Computed values

tetragonal Y$_5$Ru$_4$Cu (space group P4/mmm) was studied in r²SCAN, where its 4d-projected electron count per Y site in the occupied bands equals 2.1, its barycentre of the filled part of the Y 4d band referenced to the Fermi energy equals -1.91 eV, its 4d-projected electron count per Ru site in the occupied bands equals 7.5, its barycentre of the filled part of the Ru 4d band referenced to the Fermi energy equals -1.56 eV, its 3d-projected electron count per Cu site in the occupied bands equals 9.7 and its barycentre of the filled part of the Cu 3d band referenced to the Fermi energy equals -3.18 eV.
V2O3 (space group C2/c) was studied in r²SCAN+U, where its m$_n$* at 12° to the bc-plane normal equals 1.1 mₑ and its electron m* at 12° relative to the c axis equals 1.8 mₑ.
Within r²SCAN, the 119Sn Mössbauer spectrum of La3Ni3Sn (space group P63/m) is found to have a Sn IS vs. CaSnO$_3$ or SnO$_2$ of 2.02 mm/s, a quadrupole splitting (QS) at the Sn site of -1.38 mm/s, a tin electric field gradient (V$_{zz}$) of 16.7 ×10²¹ V/m² and an EFG asymmetry (Sn) of 0.00.
rhombohedral KSn$_2$(PO$_4$)$_3$ (space group R-3) was studied in r²SCAN, where its square root of the per-axis mean-square displacement (MSD) of K at 0 K equals 0.070 Å, its square root of the per-axis mean-square displacement (MSD) of Sn at 0 K equals 0.031 Å, its square root of the per-axis mean-square displacement (MSD) of P at 0 K equals 0.039 Å and its square root of the per-axis mean-square displacement (MSD) of O at 0 K equals 0.060 Å.
the TiAl (101)/Ca-terminated CaZrO$_3$ (010) interface was studied in r²SCAN+rVV10 with HSE06 band edges, where its n-SBH equals 0.920 eV.
tetragonal copper thiophosphate (Cu$_3$PS$_4$) (space group I-42m) was studied in r²SCAN with spin–orbit coupling (remark: The undoped crystal's own electrons and holes change the coefficient by 10 μV/K or more up to 10¹⁸ per cm³ at 900 K, and the second set's often at heavier doping and lower temperature too. Those values hang on the gap, and on giving electrons and holes the same relaxation time. r2SCAN usually makes a gap too narrow. HSE06 gives these bands a gap of 2.11 eV), where its thermoelectric power of the undoped crystal at 600 K equals -126 μV K⁻¹ and its thermoelectric power of the undoped crystal at 900 K equals -86 μV K⁻¹.
Within r²SCAN, tetragonal Sc$_3$Ag$_2$Al (space group P4/mmm) is found to have a width of the photon-energy range with hyperbolic dispersion of 0.00 eV and an average interband ε₂ between 800 and 2500 nm of 29.
Within r²SCAN with HSE06 band edges, N on S's site in Mg3ZnS4 (space group P-43m) is found to have an acceptor level (0/-1) above E$_v$ of 1.14 eV and an acceptor level (0/-1) below E$_c$ of 2.96 eV.
monoclinic Mg$_2$V$_3$O$_8$ (space group C2/m) (-3% biaxial strain in the (001) plane) was studied in HSE, where its volume equals 10.0 Å^3/atom.
KTcF8 (space group P4/nmm) was studied in r²SCAN, where its size of the Tc NMR quadrupolar coupling C$_Q$ equals 31.7 MHz and its highest ν$_{NQR}$(Tc) equals 5.28 MHz.
Within r²SCAN, tetragonal Mg$_5$PtZn$_4$ (space group P4/mmm) is found to have a ΔE$_f$ of -0.25 eV/atom.
Ta$_{23.8}$Hf$_{3.8}$Ge$_{1.8}$O$_{70.6}$ glass was studied in r²SCAN with HSE06's shift (remark: a learned potential made the glass), where its computed Tauc-plot optical bandgap equals 4.691 eV and its n(633 nm) equals 2.080.
rhombohedral Ba$_2$Pt (space group R-3m) was studied in r²SCAN+rVV10, where its D$_{calc}$ equals 5.85 g/cm³, its signed distance to the hull of all other phases (positive above) equals -19 meV atom⁻¹, its crystal binding energy relative to isolated atoms equals 4.19 eV/atom and its electronic density of states at the Fermi level N(E$_F$) equals 0.44 per eV per atom.
Within r²SCAN, tetragonal HfZr$_2$Ru$_5$Si$_2$ (space group P4/mbm) is found to have a size of the Zr NMR quadrupolar coupling C$_Q$ of 15.1 MHz, a highest ν$_{NQR}$(Zr) of 4.53 MHz, a silicon electric field gradient (V$_{zz}$) of -0.73 ×10²¹ V/m² and an EFG asymmetry (Si) of 0.74.
tetragonal Ti$_5$Ru$_4$In (space group P4/mmm) was studied in r²SCAN, where its ρ × λ (worst axis) equals 144 ×10⁻¹⁶ Ω m².
amorphous SiO2/largely crystalline HfO2 with an oxide layer of 75% Ti and 25% Ce was studied in r²SCAN (remark: a learned potential made the glass), where its threshold voltage shift equals -0.278 V, its added thickness equals 2.572 Å and its energy per cation relative to the crystalline oxide equals 0.247 eV.